{"compound": "TaRuNiCu", "space_group": "Pmmm, orthorhombic", "method": "DFT (r2SCAN)", "conventional cell volume [Å³]": 52.71, "number of formula units Z": 1, "volume per atom [Å³]": 13.18}
{"compound": "MgCdTe₂", "space_group": "P-4m2, tetragonal", "method": "hybrid DFT (HSE06)", "conventional cell volume [Å³]": 137.9, "number of formula units Z": 1}
{"compound": "TiPtCuAl", "space_group": "F-43m, cubic", "method": "EAM (force field)", "conventional cell volume [Å³]": 241.4, "number of atoms in the cell": 16, "volume per atom [Å³]": 15.09}
{"compound": "NaLi₃N", "space_group": "R3m, rhombohedral", "method": "r2SCAN+rVV10", "conventional cell volume (hexagonal axes) [Å³]": 242.2, "number of atoms in the cell": 15, "volume per atom [Å³]": 16.15}
{"compound": "MgSnNi₂", "space_group": "Fm-3m, cubic", "method": "PET-OMat-S (machine-learned potential)", "conventional cell volume [Å³]": 234.3, "number of formula units Z": 4}
{"compound": "La6InGe2", "space_group": "P-62m", "method": "r2SCAN+SOC", "conventional cell volume [Å³]": 278.7, "number of formula units Z": 1, "volume per atom [Å³]": 30.97}
{"compound": "F (fluorine)", "space_group": "R-3m, rhombohedral", "method": "vdW-DF-cx", "conventional cell volume (hexagonal axes) [Å³]": 98.34, "number of atoms in the cell": 6}
{"compound": "ReFe₆Ge₆", "space_group": "P6/mmm, hexagonal", "method": "PET-OMat-S (machine-learned potential)", "conventional cell volume [Å³]": 173.8, "number of atoms in the cell": 13}
{"compound": "InGaAsN", "space_group": "I212121", "method": "DFT (PBEsol)", "conventional cell volume [Å³]": 293.9, "number of formula units Z": 4}
{"compound": "Ru₃PtAl₄", "space_group": "Pmmm, orthorhombic", "method": "DFT (r2SCAN)", "conventional cell volume (Z = 1) [Å³]": 107.4}
{"compound": "Y₆PdPtAg₄", "space_group": "I4/mmm, tetragonal", "method": "DFT (r2SCAN)", "conventional cell volume (24 atoms) [Å³]": 550.4, "volume per atom [Å³]": 22.93}
{"compound": "Pd3Mg7", "space_group": "Im-3m", "method": "TM", "conventional cell volume [Å³]": 785.0, "number of atoms in the cell": 40, "volume per atom [Å³]": 19.63}
{"compound": "Ca₅PdIn₄", "space_group": "P4/mmm, tetragonal", "method": "DFT (r2SCAN)", "conventional cell volume (Z = 1) [Å³]": 268.0}
{"compound": "ScCuCr₂S₄", "space_group": "P4/mmm, tetragonal", "method": "DFT (r2SCAN)", "conventional cell volume [Å³]": 133.3, "number of formula units Z": 1, "volume per atom [Å³]": 16.67}
{"compound": "C₁₁H₁₂N₂OS", "space_group": "P-1, triclinic", "method": "r2SCAN+rVV10", "conventional cell volume [Å³]": 490.3, "number of formula units Z": 2}
{"compound": "SnSi₃Ge₄", "space_group": "P3m1, trigonal", "method": "DFT-LDA", "conventional cell volume [Å³]": 183.2, "number of formula units Z": 1}
{"compound": "W₂GeSi₃", "space_group": "Amm2, orthorhombic", "method": "DFT (r2SCAN)", "conventional cell volume [Å³]": 165.8, "number of formula units Z": 2, "volume per atom [Å³]": 13.82}
{"compound": "HfTiAuCu", "space_group": "P4mm, tetragonal", "method": "hybrid DFT (HSE06)", "conventional cell volume (4 atoms) [Å³]": 67.39, "volume per atom [Å³]": 16.85}
{"compound": "CsPbCO3H", "space_group": "P-6m2", "method": "PET-OMat-S (machine-learned potential)", "conventional cell volume [Å³]": 129.8, "number of atoms in the cell": 7}
{"compound": "Co₅Al", "space_group": "P-62m, hexagonal", "method": "DFT (r2SCAN)", "conventional cell volume [Å³]": 66.54, "number of formula units Z": 1}
{"compound": "ZnSnSbP", "space_group": "Cc, monoclinic", "method": "N12", "conventional cell volume (16 atoms) [Å³]": 419.8}
{"compound": "Pd5PbP", "space_group": "P4/mmm", "method": "DFT (r2SCAN)", "conventional cell volume (7 atoms) [Å³]": 113.3}
{"compound": "Ba₂RuNbO₆", "space_group": "Pm-3m, cubic", "method": "DFT (r2SCAN)", "conventional cell volume (Z = 4) [Å³]": 534.8, "volume per atom [Å³]": 13.37}
{"compound": "YCrTeO₆", "space_group": "P-31c, trigonal", "method": "DFT (r2SCAN)", "conventional cell volume (Z = 2) [Å³]": 220.7, "volume per atom [Å³]": 12.26}
{"compound": "CrCoGe", "space_group": "P-62m, hexagonal", "method": "DFT (PBEsol)", "conventional cell volume (9 atoms) [Å³]": 110.5, "volume per atom [Å³]": 12.28}
{"compound": "Na₂LiBiO₄", "space_group": "P2/c, monoclinic", "method": "DFT (r2SCAN)", "conventional cell volume (16 atoms) [Å³]": 191.5, "volume per atom [Å³]": 11.97}
{"compound": "Nb₃Cr", "space_group": "P4/mmm, tetragonal", "method": "DFT (r2SCAN)", "conventional cell volume (4 atoms) [Å³]": 65.43}
{"compound": "Sn₃S₂Br₂", "space_group": "C2/m, monoclinic", "method": "r2SCAN+rVV10", "conventional cell volume [Å³]": 396.1, "number of atoms in the cell": 14}
{"compound": "LaCo₂GeSi", "space_group": "I4mm, tetragonal", "method": "PET-OMat-S (machine-learned potential)", "conventional cell volume [Å³]": 167.0, "number of formula units Z": 2}
{"compound": "RbNa₂HoBr₆", "space_group": "C2, monoclinic", "method": "r2SCAN+rVV10", "conventional cell volume [Å³]": 722.2, "number of formula units Z": 2, "volume per atom [Å³]": 36.11}
{"compound": "yavapaiite-type BaZrP₂O₈", "method": "hybrid DFT (HSE06)", "conventional cell volume [Å³]": 363.4, "number of formula units Z": 2}
{"compound": "TmTa₄B₁₀", "space_group": "Cmmm, orthorhombic", "method": "DFT (r2SCAN)", "conventional cell volume [Å³]": 283.5, "number of formula units Z": 2, "volume per atom [Å³]": 9.450}